DFT results

* Mn₂CoGa₃ (P4/mmm, no. 123): r²SCAN volume 13 Å³ per atom
* La4Ni3Zn (Pmm2): r²SCAN volume 24 Å³ per atom